DFT results

Q: What does DFT (r2SCAN) give for Ga [Cmcm]?
A: The unscreened Drude plasma energy is 10.68 eV, the lowest principal unscreened plasma frequency is 9.67 eV, the first (lowest) plasmon energy is 13.76 eV, the plasmonic FOM (−Re ε/Im ε) at 633 nm is 0.73, the fraction of incident sunlight absorbed by an opaque specimen is 16 % and the visible light transmittance of a 10 nm film is 7 %.

Task: estimate the DFT (r2SCAN) result for orthorhombic Sc2RhPtIn4 [Amm2].
Answer: unscreened Drude plasma energy 4.00 eV, lowest principal unscreened plasma frequency 3.81 eV, first (lowest) plasmon energy 12.52 eV, plasmonic FOM (−Re ε/Im ε) at 633 nm 0.02, fraction of incident sunlight absorbed by an opaque specimen 43 % and visible light transmittance of a 10 nm film 24 %

Task: estimate the DFT (r2SCAN) result for hexagonal CaRh2Zn3 [P6/mmm].
Answer: unscreened Drude plasma energy 3.88 eV, lowest principal unscreened plasma frequency 2.49 eV, first (lowest) plasmon energy 12.72 eV, plasmonic FOM (−Re ε/Im ε) at 633 nm 0.32, fraction of incident sunlight absorbed by an opaque specimen 39 % and visible light transmittance of a 10 nm film 34 %

Task: estimate the DFT (r2SCAN) result for orthorhombic Sc2ZnSe [Cmcm].
Answer: unscreened Drude plasma energy 3.21 eV, lowest principal unscreened plasma frequency 2.82 eV, first (lowest) plasmon energy 15.87 eV, plasmonic FOM (−Re ε/Im ε) at 633 nm 0.32, fraction of incident sunlight absorbed by an opaque specimen 47 % and visible light transmittance of a 10 nm film 50 %

Q: What does DFT (r2SCAN) give for orthorhombic Cr2CoRh [Pmmm]?
A: The unscreened Drude plasma energy is 3.75 eV, the first (lowest) plasmon energy is 11.59 eV, the fraction of incident sunlight absorbed by an opaque specimen is 36 %, the visible light transmittance of a 10 nm film is 15 % and the absorptive part ε2 of the interband dielectric function averaged from 800 to 2500 nm is 54.

Q: What does DFT (r2SCAN) give for rhombohedral SrNi2Pt [R-3m]?
A: The unscreened Drude plasma energy is 3.60 eV, the lowest principal unscreened plasma frequency is 1.92 eV, the first (lowest) plasmon energy is 7.12 eV, the plasmonic FOM (−Re ε/Im ε) at 633 nm is 0.23, the fraction of incident sunlight absorbed by an opaque specimen is 44 % and the visible light transmittance of a 10 nm film is 38 %.

Q: What does DFT (r2SCAN) give for tetragonal LaSc5Al4 [P4/mmm]?
A: The unscreened Drude plasma energy is 3.00 eV, the lowest principal unscreened plasma frequency is 2.40 eV, the first (lowest) plasmon energy is 13.46 eV, the plasmonic FOM (−Re ε/Im ε) at 633 nm is 0.18, the fraction of incident sunlight absorbed by an opaque specimen is 40 % and the visible light transmittance of a 10 nm film is 19 %.

Q: What does DFT (r2SCAN) give for hexagonal Sr2Pt7Al12 [P-6]?
A: The unscreened Drude plasma energy is 3.60 eV, the lowest principal unscreened plasma frequency is 2.33 eV, the first (lowest) plasmon energy is 16.38 eV, the plasmonic FOM (−Re ε/Im ε) at 633 nm is 0.13, the fraction of incident sunlight absorbed by an opaque specimen is 40 % and the visible light transmittance of a 10 nm film is 29 %.

Q: What does DFT (r2SCAN) give for trigonal ScCu2As2 [P-3m1]?
A: The unscreened Drude plasma energy is 4.83 eV, the lowest principal unscreened plasma frequency is 4.75 eV, the first (lowest) plasmon energy is 16.98 eV, the fraction of incident sunlight absorbed by an opaque specimen is 53 %, the visible light transmittance of a 10 nm film is 44 % and the spectral width of the indefinite-permittivity range is 0.00 eV.

Task: estimate the DFT (r2SCAN) result for orthorhombic La2Cu3Ga [Pmm2].
Answer: unscreened Drude plasma energy 3.78 eV, lowest principal unscreened plasma frequency 3.01 eV, first (lowest) plasmon energy 12.19 eV, plasmonic FOM (−Re ε/Im ε) at 633 nm 1.0, fraction of incident sunlight absorbed by an opaque specimen 34 % and visible light transmittance of a 10 nm film 41 %

Q: What does DFT (r2SCAN) give for trigonal La3Cu2Ag [P-3m1]?
A: The unscreened Drude plasma energy is 4.70 eV, the lowest principal unscreened plasma frequency is 4.48 eV, the first (lowest) plasmon energy is 10.86 eV, the plasmonic FOM (−Re ε/Im ε) at 633 nm is 0.17, the fraction of incident sunlight absorbed by an opaque specimen is 41 % and the visible light transmittance of a 10 nm film is 30 %.

Q: What does DFT (r2SCAN) give for tetragonal Ag2MgInS4 [I-4]?
A: The unscreened Drude plasma energy is 1.87 eV, the first (lowest) plasmon energy is 14.55 eV, the fraction of incident sunlight absorbed by an opaque specimen is 80 %, the visible light transmittance of a 10 nm film is 89 %, the spectral width of the indefinite-permittivity range is 0.00 eV and the absorptive part ε2 of the interband dielectric function averaged from 800 to 2500 nm is 3.9.

Task: estimate the DFT (r2SCAN) result for tetragonal Ti2Pt9Zn [P4/mmm].
Answer: unscreened Drude plasma energy 3.61 eV, lowest principal unscreened plasma frequency 3.51 eV, first (lowest) plasmon energy 21.71 eV, fraction of incident sunlight absorbed by an opaque specimen 38 %, visible light transmittance of a 10 nm film 8 % and spectral width of the indefinite-permittivity range 0.00 eV

Q: What does DFT (r2SCAN) give for tetragonal MgZr2Ir2 [P4/mbm]?
A: The unscreened Drude plasma energy is 4.13 eV, the lowest principal unscreened plasma frequency is 3.59 eV, the first (lowest) plasmon energy is 13.93 eV, the fraction of incident sunlight absorbed by an opaque specimen is 45 %, the visible light transmittance of a 10 nm film is 26 % and the spectral width of the indefinite-permittivity range is 0.00 eV.

Task: estimate the DFT (r2SCAN) result for hexagonal Hf6BSb2 [P-62m].
Answer: unscreened Drude plasma energy 2.42 eV, lowest principal unscreened plasma frequency 1.18 eV, first (lowest) plasmon energy 18.02 eV, fraction of incident sunlight absorbed by an opaque specimen 46 %, visible light transmittance of a 10 nm film 21 % and spectral width of the indefinite-permittivity range 0.16 eV

Q: What does DFT (r2SCAN) give for monoclinic Ca2Rh2Sn [C2/c]?
A: The unscreened Drude plasma energy is 2.54 eV, the lowest principal unscreened plasma frequency is 1.90 eV, the first (lowest) plasmon energy is 11.34 eV, the fraction of incident sunlight absorbed by an opaque specimen is 46 %, the visible light transmittance of a 10 nm film is 26 % and the spectral width of the indefinite-permittivity range is 0.00 eV.

Task: estimate the DFT (r2SCAN) result for hexagonal Sc6FeSb2 [P-62m].
Answer: unscreened Drude plasma energy 1.76 eV, lowest principal unscreened plasma frequency 1.68 eV, first (lowest) plasmon energy 14.86 eV, fraction of incident sunlight absorbed by an opaque specimen 51 %, visible light transmittance of a 10 nm film 35 % and spectral width of the indefinite-permittivity range 0.00 eV

Task: estimate the DFT (r2SCAN) result for orthorhombic Ta6Mo5Ir [Immm].
Answer: unscreened Drude plasma energy 5.54 eV, lowest principal unscreened plasma frequency 5.28 eV, first (lowest) plasmon energy 15.14 eV, fraction of incident sunlight absorbed by an opaque specimen 37 %, visible light transmittance of a 10 nm film 18 % and spectral width of the indefinite-permittivity range 0.00 eV

Q: What does DFT (r2SCAN) give for tetragonal Mg5Pd4Cu [P4/mmm]?
A: The unscreened Drude plasma energy is 6.81 eV, the lowest principal unscreened plasma frequency is 6.52 eV, the first (lowest) plasmon energy is 12.21 eV, the plasmonic FOM (−Re ε/Im ε) at 633 nm is 1.5, the fraction of incident sunlight absorbed by an opaque specimen is 22 % and the visible light transmittance of a 10 nm film is 43 %.

Task: estimate the DFT (r2SCAN) result for hexagonal AcReH9 [P63/mmc].
Answer: unscreened Drude plasma energy 2.00 eV, lowest principal unscreened plasma frequency 0.74 eV, first (lowest) plasmon energy 1.53 eV, onset of interband transitions 0.52 eV, photon-energy span of the clear window above the plasmon 1.82 eV and fraction of incident sunlight absorbed by an opaque specimen 73 %

Q: What does DFT (r2SCAN) give for hexagonal Y3Pd2AuIn3 [P-62m]?
A: The unscreened Drude plasma energy is 3.66 eV, the lowest principal unscreened plasma frequency is 2.79 eV, the first (lowest) plasmon energy is 11.93 eV, the fraction of incident sunlight absorbed by an opaque specimen is 44 %, the visible light transmittance of a 10 nm film is 23 % and the spectral width of the indefinite-permittivity range is 0.00 eV.

Q: What does DFT (r2SCAN) give for VFeNiRh [Pmmm]?
A: The unscreened Drude plasma energy is 4.10 eV, the lowest principal unscreened plasma frequency is 4.03 eV, the first (lowest) plasmon energy is 10.98 eV, the fraction of incident sunlight absorbed by an opaque specimen is 36 %, the visible light transmittance of a 10 nm film is 8 % and the spectral width of the indefinite-permittivity range is 0.00 eV.

Q: What does DFT (r2SCAN) give for tetragonal LaY5Ag4 [P4/mmm]?
A: The unscreened Drude plasma energy is 3.75 eV, the lowest principal unscreened plasma frequency is 2.69 eV, the first (lowest) plasmon energy is 11.29 eV, the plasmonic FOM (−Re ε/Im ε) at 633 nm is 0.58, the fraction of incident sunlight absorbed by an opaque specimen is 37 % and the visible light transmittance of a 10 nm film is 40 %.

Task: estimate the DFT (r2SCAN) result for tetragonal CaPd4Si3 [P4/mmm].
Answer: unscreened Drude plasma energy 4.90 eV, lowest principal unscreened plasma frequency 3.77 eV, first (lowest) plasmon energy 13.46 eV, plasmonic FOM (−Re ε/Im ε) at 633 nm 0.84, fraction of incident sunlight absorbed by an opaque specimen 33 % and visible light transmittance of a 10 nm film 36 %